DFT results

With MACE-MPA-0 (machine-learned potential), we obtain for Sc3CoIn (P63/mmc) a cell volume (Z = 2) of 208.6 Å³.

Calculations on In2Zr8N9 (P-6m2, #187) with DFT (r2SCAN) yield a cell volume of 261.6 Å³ and a number of atoms in the cell of 19.

With DFT (r2SCAN), we obtain for Sr3AsBr3 (Pm-3m, #221) a cell volume of 244.6 Å³ and a number of atoms in the cell of 7.

With GFN1-xTB (tight binding), we obtain for In6P4AsSb (P3m1) a cell volume (12 atoms) of 334.5 Å³.

Calculations on Zn3Ga2Se6 (R3, #146) with DFT-PBEsol yield a cell volume (hexagonal axes, 33 atoms) of 770.7 Å³ and a volume per atom of 23.36 Å³.

With DFT (r2SCAN), we obtain for Ti9In4C6 (R-3m, #166) a cell volume (hexagonal axes) of 793.4 Å³ and a number of atoms in the cell of 57.

With PET-MAD-S 1.6 (machine-learned potential), we obtain for In4NAs3 (Pmm2, #25) a cell volume of 196.3 Å³ and a number of atoms in the cell of 8.

Calculations on ZB InAs with MACE-MPA-0 (machine-learned potential) yield a cell volume (Z = 4) of 237.8 Å³.

Calculations on SrPb4S5 (R-3m, #166) with r2SCAN+rVV10 yield a cell volume (hexagonal axes) of 795.0 Å³ and a number of atoms in the cell of 30.

Calculations on TlBiTe2 (R-3m, #166) with DFT (r2SCAN) yield a cell volume (hexagonal axes, 12 atoms) of 428.2 Å³.

With DFT (r2SCAN), we obtain for In4AsSb3 (Pmm2) a cell volume of 267.9 Å³ and a number of formula units Z of 1.

Calculations on Hf3P2S3 (P-62m, #189) with revPBE yield a cell volume of 158.6 Å³ and a number of formula units Z of 1.

With DFT (r2SCAN), we obtain for Cu2BSe3 (Cmc21) a cell volume (24 atoms) of 433.4 Å³.

With DFT (r2SCAN), we obtain for Sc4Zr (I4/m, #87) a cell volume (10 atoms) of 244.0 Å³.

Calculations on Bi5AsSe3Te3 (P3m1, #156) with PBE+D3(BJ) yield a cell volume of 356.3 Å³ and a number of formula units Z of 1.

Calculations on Sr2PdO3 (Immm, #71) with DFT (r2SCAN) yield a cell volume (12 atoms) of 181.8 Å³.